DFT results

Calculations on Hf5TiN8 (I-4) (no spin) with r2SCANh yield a computed minimum direct band gap of 1.52 eV and a theoretical density of 11.86 g/cm^3.
Calculations on InGa2N3 (Cc) with r2SCANh yield a computed minimum direct band gap of 1.97 eV, a computed E_g^SOC of 1.96 eV, a theoretical density of 6.55 g/cm^3 and a ΔE vs. competing phases of 26 meV/atom.